First-principles data

r2SCAN meta-GGA gives MgIrPtB in Amm2, No. 38 an interband ε2 at 3 eV of 13 and an interband ε2 at 5 eV of 8.4.